Computed values

formula	symmetry	method	result
Cs3AcBi2O6	P-3m1	r2SCAN+rVV10	hole effective mass in the ab plane 2.0 m_0; m_h* (∥ c) 1.6 m_0
Pa₂O₄S	No. 166	r²SCAN	hole effective mass in the ab plane 0.68 m_0; m_h* (∥ c) 5.5 m_0
TbY₄N₅	No. 139	r²SCAN	hole effective mass in the ab plane 0.48 m_0; m_h* (∥ c) 0.56 m_0
PrCd₃P₃	No. 194	r²SCAN	hole effective mass in the ab plane 0.35 m_0; m_h* (∥ c) 1.1 m_0
Y₂MnSbO₇	No. 74	r2SCAN+U	m_h* (∥ c) 0.95 m_0; hole effective mass along b 4.0 m_0; effective mass of holes in the a direction 6.6 m_0
C₅H₅Cl₂CuNO	No. 14	r2SCAN+rVV10	effective hole mass along a direction tilted 16° from the normal to the b–c plane 23 m_0; hole effective mass along b 27 m_0
C₄H₄N₈	No. 14	r2SCAN+rVV10	hole effective mass at 2° from the a axis 4.5 m_0; hole effective mass along b 7.2 m_0; valence-band hole effective mass at an angle of 2° to the reciprocal axis c* 9.9 m_0
TcBr4	P2/c	r2SCAN+rVV10	effective hole mass along a direction tilted 2° from the c axis 2.3 m_0; effective hole mass along a direction tilted 2° from the normal to the b–c plane 6.4 m_0; hole effective mass along b 7.7 m_0
RbWCl₆	No. 15	r2SCAN+U+rVV10	effective mass of holes in the a direction 5.2 m_0; hole effective mass along b 5.2 m_0; m_h* (⊥ ab plane) 34 m_0
SrB2Se4	R-3	r2SCAN+rVV10	hole effective mass in the ab plane 3.1 m_0; m_h* (∥ c) 0.96 m_0
TlCoIrCl₆	No. 5	r2SCAN+U+rVV10	effective hole mass along a direction tilted 15° from the c axis 2.4 m_0; effective hole mass along a direction tilted 15° from the normal to the b–c plane 4.3 m_0; hole effective mass along b 5.0 m_0
K₂Nb₃Cl₉	No. 12	r2SCAN+rVV10	effective hole mass along a direction tilted 15° from the normal to the b–c plane 5.8 m_0; hole effective mass along b 7.0 m_0; effective hole mass along a direction tilted 15° from the c axis 19 m_0